Calculated properties

When SrYAgTe2Se in Cmcm is calculated with r2SCAN with spin–orbit coupling (remark: The undoped crystal's own electrons and holes change the coefficient by 10 μV/K or more up to 10¹⁸ per cm³ at 900 K, and the second set's often at heavier doping and lower temperature too. Those values hang on the gap, and on giving electrons and holes the same relaxation time. r2SCAN usually makes a gap too narrow. HSE06 gives these bands a gap of 1.37 eV), the ratio of electrical conductivity to relaxation time at 600 K without doping is 0.00011 ×10¹⁸ per Ω m s and the ratio of electrical conductivity to relaxation time at 900 K without doping is 0.0069 ×10¹⁸ per Ω m s. We ran r2SCAN with spin–orbit coupling on KPt2Se3 in R-3m (remark: The undoped crystal's own electrons and holes change the coefficient by 10 μV/K or more up to 10¹⁹ per cm³ at 900 K, and the second set's often at heavier doping and lower temperature too. Those values, of which some even have their sign reversed, hang on the gap, and on giving electrons and holes the same relaxation time. r2SCAN usually makes a gap too narrow. HSE06 gives these bands a gap of 1.44 eV) and found that its ratio of electrical conductivity to relaxation time at 600 K without doping is 0.0017 ×10¹⁸ per Ω m s and its ratio of electrical conductivity to relaxation time at 900 K without doping is 0.058 ×10¹⁸ per Ω m s. We ran r2SCAN with spin–orbit coupling on CuCd2GaTe4 in I-42m (remark: The undoped crystal's own electrons and holes change the coefficient by 10 μV/K or more up to 10¹⁹ per cm³ at 900 K, and the second set's often at heavier doping and lower temperature too. Those values hang on the gap, and on giving electrons and holes the same relaxation time. r2SCAN usually makes a gap too narrow. HSE06 gives these bands a gap of 1.09 eV) and found that its intrinsic electrical conductivity in the a direction divided by the relaxation time at 600 K is 0.0081 ×10¹⁸ per Ω m s, its intrinsic electrical conductivity in the a direction divided by the relaxation time at 900 K is 0.11 ×10¹⁸ per Ω m s, its σ_cc/τ at zero doping and T = 600 K is 0.0071 ×10¹⁸ per Ω m s and its σ_cc/τ at zero doping and T = 900 K is 0.089 ×10¹⁸ per Ω m s. When KCdSb in P4/nmm is calculated with r2SCAN with spin–orbit coupling (remark: The undoped crystal's own electrons and holes change the coefficient by 10 μV/K or more up to 10²⁰ per cm³ at 300 K, up to 10²⁰ at 600 K and up to 10²⁰ at 900 K, and the second set's often at heavier doping and lower temperature too. Those values, of which some even have their sign reversed, hang on the gap, and on giving electrons and holes the same relaxation time. r2SCAN usually makes a gap too narrow. HSE06 gives these bands a gap of 0.14 eV), the intrinsic electrical conductivity in the a direction divided by the relaxation time at 300 K is 7.4 ×10¹⁸ per Ω m s, the intrinsic electrical conductivity in the a direction divided by the relaxation time at 600 K is 13 ×10¹⁸ per Ω m s and the intrinsic electrical conductivity in the a direction divided by the relaxation time at 900 K is 19 ×10¹⁸ per Ω m s. We ran r2SCAN with spin–orbit coupling on CuPt2S4 in P2/m (remark: The undoped crystal's own electrons and holes change the coefficient by 10 μV/K or more up to 10¹⁹ per cm³ at 600 K and up to 10²⁰ at 900 K, and the second set's often at heavier doping and lower temperature too. Those values, of which some even have their sign reversed, hang on the gap, and on giving electrons and holes the same relaxation time. r2SCAN usually makes a gap too narrow. HSE06 gives these bands a gap of 0.98 eV) and found that its ratio of electrical conductivity to relaxation time at 300 K without doping is 0.0024 ×10¹⁸ per Ω m s, its ratio of electrical conductivity to relaxation time at 600 K without doping is 0.22 ×10¹⁸ per Ω m s and its ratio of electrical conductivity to relaxation time at 900 K without doping is 1.4 ×10¹⁸ per Ω m s. When Nb3S5 in P1 is calculated with HSE06 with spin–orbit coupling, the electrical conductivity divided by relaxation time (undoped, third-best conducting axis, 300 K) is 2.4 ×10¹⁸ per Ω m s, the electrical conductivity divided by relaxation time (undoped, third-best conducting axis, 600 K) is 4.2 ×10¹⁸ per Ω m s and the electrical conductivity divided by relaxation time (undoped, third-best conducting axis, 900 K) is 5.9 ×10¹⁸ per Ω m s. When Cd5ZnO6 in C2/m is calculated with HSE06 with spin–orbit coupling, the relaxation-time-normalized electrical conductivity of the undoped crystal along its most conductive axis at 600 K is 0.00066 ×10¹⁸ per Ω m s, the relaxation-time-normalized electrical conductivity of the undoped crystal along its most conductive axis at 900 K is 0.033 ×10¹⁸ per Ω m s, the undoped σ/τ along the second-best conducting axis at 600 K is 0.00064 ×10¹⁸ per Ω m s, the undoped σ/τ along the second-best conducting axis at 900 K is 0.032 ×10¹⁸ per Ω m s, the electrical conductivity divided by relaxation time (undoped, third-best conducting axis, 600 K) is 0.00061 ×10¹⁸ per Ω m s and the electrical conductivity divided by relaxation time (undoped, third-best conducting axis, 900 K) is 0.031 ×10¹⁸ per Ω m s. When MoCoB in Pnma is calculated with r2SCAN with spin–orbit coupling (remark: The undoped crystal's own electrons and holes change the coefficient by 10 μV/K or more up to 10²¹ per cm³ at 300 K, up to 10²¹ at 600 K and up to 10²¹ at 900 K, and the second set's often at heavier doping and lower temperature too. Those values hang on the overlap, and on giving electrons and holes the same relaxation time. r2SCAN can close a real gap. HSE06 gives these bands no gap), the intrinsic electrical conductivity in the a direction divided by the relaxation time at 300 K is 54 ×10¹⁸ per Ω m s, the intrinsic electrical conductivity in the a direction divided by the relaxation time at 600 K is 69 ×10¹⁸ per Ω m s, the intrinsic electrical conductivity in the a direction divided by the relaxation time at 900 K is 82 ×10¹⁸ per Ω m s, the undoped conductivity σ along lattice vector b divided by scattering time τ at 300 K is 100 ×10¹⁸ per Ω m s, the undoped conductivity σ along lattice vector b divided by scattering time τ at 600 K is 110 ×10¹⁸ per Ω m s and the undoped conductivity σ along lattice vector b divided by scattering time τ at 900 K is 120 ×10¹⁸ per Ω m s. When Ca3SiO in Imma is calculated with HSE06 with spin–orbit coupling, the ratio of electrical conductivity to relaxation time at 300 K without doping is 2e-05 ×10¹⁸ per Ω m s, the ratio of electrical conductivity to relaxation time at 600 K without doping is 0.019 ×10¹⁸ per Ω m s and the ratio of electrical conductivity to relaxation time at 900 K without doping is 0.23 ×10¹⁸ per Ω m s. When Hg4ZnTe5 in R3m is calculated with r2SCAN with spin–orbit coupling (remark: The undoped crystal's own electrons and holes change the coefficient by 10 μV/K or more up to 10¹⁹ per cm³ at 300 K, up to 10¹⁹ at 600 K and up to 10²⁰ at 900 K, and the second set's often at heavier doping and lower temperature too. Those values, of which some even have their sign reversed, hang on the overlap, and on giving electrons and holes the same relaxation time. r2SCAN can close a real gap), the intrinsic electrical conductivity in the a direction divided by the relaxation time at 300 K is 0.69 ×10¹⁸ per Ω m s, the intrinsic electrical conductivity in the a direction divided by the relaxation time at 600 K is 1.7 ×10¹⁸ per Ω m s and the intrinsic electrical conductivity in the a direction divided by the relaxation time at 900 K is 3.0 ×10¹⁸ per Ω m s. When TeSe2 in P-3m1 is calculated with r2SCAN with spin–orbit coupling (remark: The undoped crystal's own electrons and holes change the coefficient by 10 μV/K or more up to 10¹⁹ per cm³ at 300 K, up to 10²⁰ at 600 K and up to 10²⁰ at 900 K, and the second set's often at heavier doping and lower temperature too. Those values hang on the gap, and on giving electrons and holes the same relaxation time. r2SCAN usually makes a gap too narrow. HSE06 gives these bands a gap of 0.15 eV), the ratio of electrical conductivity to relaxation time at 300 K without doping is 0.40 ×10¹⁸ per Ω m s, the ratio of electrical conductivity to relaxation time at 600 K without doping is 1.8 ×10¹⁸ per Ω m s and the ratio of electrical conductivity to relaxation time at 900 K without doping is 4.4 ×10¹⁸ per Ω m s. When SrAl2Ge2 in P-3m1 is calculated with r2SCAN with spin–orbit coupling (remark: The undoped crystal's own electrons and holes change the coefficient by 10 μV/K or more up to 10²⁰ per cm³ at 300 K, up to 10²⁰ at 600 K and up to 10²⁰ at 900 K, and the second set's often at heavier doping and lower temperature too. Those values, of which some even have their sign reversed, hang on the overlap, and on giving electrons and holes the same relaxation time. r2SCAN can close a real gap. HSE06 gives these bands no gap), the intrinsic electrical conductivity in the a direction divided by the relaxation time at 300 K is 17 ×10¹⁸ per Ω m s, the intrinsic electrical conductivity in the a direction divided by the relaxation time at 600 K is 23 ×10¹⁸ per Ω m s, the intrinsic electrical conductivity in the a direction divided by the relaxation time at 900 K is 31 ×10¹⁸ per Ω m s, the σ_cc/τ at zero doping and T = 300 K is 5.4 ×10¹⁸ per Ω m s, the σ_cc/τ at zero doping and T = 600 K is 7.5 ×10¹⁸ per Ω m s and the σ_cc/τ at zero doping and T = 900 K is 10 ×10¹⁸ per Ω m s. We ran r2SCAN with spin–orbit coupling on Ba3MgGe2 in Ibam (remark: The undoped crystal's own electrons and holes change the coefficient by 10 μV/K or more up to 10¹⁹ per cm³ at 600 K and up to 10²⁰ at 900 K, and the second set's often at heavier doping and lower temperature too. Those values, of which some even have their sign reversed, hang on the gap, and on giving electrons and holes the same relaxation time. r2SCAN usually makes a gap too narrow. HSE06 gives these bands a gap of 0.46 eV) and found that its ratio of electrical conductivity to relaxation time at 300 K without doping is 0.0066 ×10¹⁸ per Ω m s, its ratio of electrical conductivity to relaxation time at 600 K without doping is 0.33 ×10¹⁸ per Ω m s and its ratio of electrical conductivity to relaxation time at 900 K without doping is 1.5 ×10¹⁸ per Ω m s. When Cu2CdGeSeS3 in Cm is calculated with r2SCAN with spin–orbit coupling (remark: The undoped crystal's own electrons and holes change the coefficient by 10 μV/K or more up to 10¹⁸ per cm³ at 600 K and up to 10¹⁹ at 900 K, and the second set's often at heavier doping and lower temperature too. Those values, of which some even have their sign reversed, hang on the gap, and on giving electrons and holes the same relaxation time. r2SCAN usually makes a gap too narrow. HSE06 gives these bands a gap of 1.40 eV), the relaxation-time-normalized electrical conductivity of the undoped crystal along its most conductive axis at 600 K is 0.018 ×10¹⁸ per Ω m s, the relaxation-time-normalized electrical conductivity of the undoped crystal along its most conductive axis at 900 K is 0.23 ×10¹⁸ per Ω m s, the undoped σ/τ along the second-best conducting axis at 600 K is 0.016 ×10¹⁸ per Ω m s, the undoped σ/τ along the second-best conducting axis at 900 K is 0.20 ×10¹⁸ per Ω m s, the electrical conductivity divided by relaxation time (undoped, third-best conducting axis, 600 K) is 0.015 ×10¹⁸ per Ω m s and the electrical conductivity divided by relaxation time (undoped, third-best conducting axis, 900 K) is 0.20 ×10¹⁸ per Ω m s. We ran r2SCAN with spin–orbit coupling on perovskite strontium hafnium sulfide in Pnma and found that its ratio of electrical conductivity to relaxation time at 900 K without doping is 0.00020 ×10¹⁸ per Ω m s. When Mg2Sn2As3P in C2 is calculated with r2SCAN with spin–orbit coupling, the relaxation-time-normalized electrical conductivity of the undoped crystal along its most conductive axis at 600 K is 4.5e-05 ×10¹⁸ per Ω m s, the relaxation-time-normalized electrical conductivity of the undoped crystal along its most conductive axis at 900 K is 0.0038 ×10¹⁸ per Ω m s, the undoped σ/τ along the second-best conducting axis at 600 K is 3.9e-05 ×10¹⁸ per Ω m s, the undoped σ/τ along the second-best conducting axis at 900 K is 0.0034 ×10¹⁸ per Ω m s, the electrical conductivity divided by relaxation time (undoped, third-best conducting axis, 600 K) is 3.6e-05 ×10¹⁸ per Ω m s and the electrical conductivity divided by relaxation time (undoped, third-best conducting axis, 900 K) is 0.0031 ×10¹⁸ per Ω m s.